{"formula": "orthorhombic CaSbS3", "sg": "Pnma", "xc": "DFT-r2SCAN", "average interband dielectric loss factor ε″ over the 800–2500 nm band": 8.2}